Computed values

Within rVV10, neon (Im-3m, #229) (+3% equibiaxial strain in (001), other strain components zero) is found to have an average in-plane stress (tensile positive) of 0.328 GPa.

Within r²SCAN+SOC, WSe3 (Pm-3m) (+2.4% biaxial strain in the (001) plane, other dimensions held) is found to have an average in-plane stress (tensile positive) of 4.078 GPa.

In<sub>6</sub>N<sub>4</sub>PAs (P3m1, #156) (biaxially strained by -2% in the (0001) plane) was studied in r2SCAN meta-GGA, where its average in-plane stress (tensile positive) equals -3.982 GPa.

CoPt<sub>3</sub> (Pm-3m, #221) (biaxially strained by +2% in the (110) plane) was studied in r2SCAN meta-GGA (remark: doubtful: the cells may be in different spin or electronic states, so their differences needn't come from the stated change), where its average in-plane stress (tensile positive) equals 7.947 GPa.